Calculated properties

AmOCl [P4/nmm]
functional: DFT-PBEsol
volume of the unit cell: 104.0 Å³
number of formula units Z: 2
volume per atom: 17.34 Å³

Ba2RuNbO6 [P4/mmm]
functional: SevenNet-l3i5 (machine-learned potential)
volume of the unit cell: 138.8 Å³
number of atoms in the cell: 10
volume per atom: 13.88 Å³